Computed values

Formula & Space group & Case & Functional & Remark & Result \\
\hline
BiO6TiU & P-31c, trigonal & - & HSE06 & - & max. abs. magnetic moment per U atom (within atomic spheres) 0.88 Bohr magnetons \\
C2HfN2Nb3 (010) & Cm, monoclinic & slab thickness = 4.6 Å & HISS & doubtful: it includes the strain energy of another functional's geometry & γ_surf 3.2 J/m^2 \\